Calculated properties

HSE06 hybrid DFT run on Cd2BeSe2Te (No. 156) finished: unit cell volume = 160.5 Å³, number of formula units Z = 1, volume per atom = 26.75 Å³
r2SCAN meta-GGA run on Ga2CdO2 (No. 61) finished: volume of the conventional unit cell = 350.0 Å³, number of formula units Z = 4
r2SCAN meta-GGA run on Cu6AuGa3Al4O14 (R3) finished: conventional cell volume (hexagonal axes, 84 atoms) = 879.5 Å³
r²SCANh run on In2SiSe (I-42d) finished: unit-cell volume = 459.5 Å³, number of formula units Z = 4
vdW-DF-cx run on CrSe (No. 194) finished: conventional cell volume = 74.22 Å³, number of atoms in the cell = 4, volume per atom = 18.55 Å³
r²SCAN+rVV10 run on Ca2AsCl (No. 166) finished: volume of the conventional unit cell (hexagonal axes) = 313.4 Å³, number of atoms in the cell = 12
DFT (PBE) run on Ti2Si3C5 (No. 156) finished: unit-cell volume = 116.1 Å³, number of atoms in the cell = 10, volume per atom = 11.61 Å³
GFN1-xTB (tight binding) run on GeSi5C6 (P3m1) finished: unit cell volume = 137.2 Å³, number of formula units Z = 1, volume per atom = 11.43 Å³
r2SCAN meta-GGA run on lonsdaleite (C) finished: conventional cell volume = 22.68 Å³, number of atoms in the cell = 4
DFT (PBEsol) run on AlRhCo (No. 156) finished: unit cell volume = 37.88 Å³, number of formula units Z = 1, volume per atom = 12.63 Å³
r2SCAN meta-GGA run on AuPtBa2 (No. 225) finished: unit cell volume (Z = 4) = 473.6 Å³
r2SCAN meta-GGA run on Mg2CaBa (No. 12) finished: conventional cell volume = 290.5 Å³, number of formula units Z = 2